Computed values

evGW@r2SCAN run on BaSr₄S₅ (space group I4/mmm) finished: calculated minimum direct band gap = 4.263 eV
HSE run on C₂₄H₂₄Cl₆Cu₂N₄O₈ (space group P1̄) finished: calculated bandgap = 3.81 eV